DFT results

We ran PET-OMat-S (machine-learned potential) on the Hf-Fe-Ni compound Hf$_{4}$FeNi [P4/mmm, No. 123] (at the lattice parameters of Ti$_{4}$FeNi) and found that its lowest optical phonon at the zone centre (negative if imaginary) is 71.00 cm⁻¹.

We ran PBEsol on the Sc-Zr-Ru-Co compound ScZrRuCo [P4mm, No. 99] (+2.4% (100) biaxial strain) and found that its lowest optical phonon at the zone centre (negative if imaginary) is 110.9 cm⁻¹.

When the tin silicide Sn$_{3}$Si$_{2}$ [Imm2, No. 44] is calculated with SevenNet-l3i5 (machine-learned potential), the lowest optical phonon at the zone centre (negative if imaginary) is 34.43 cm⁻¹.

When the scandium gallium aluminum nitride Sc$_{2}$Ga$_{2}$AlN$_{5}$ [R3m, No. 160] is calculated with r2SCAN, the lowest optical phonon at the zone centre (negative if imaginary) is 96.53 cm⁻¹, the mean electronic relative permittivity is 7.477, the long-wavelength refractive index (mean over directions) is 2.734 and the birefringence (extraordinary less ordinary index) is -0.048.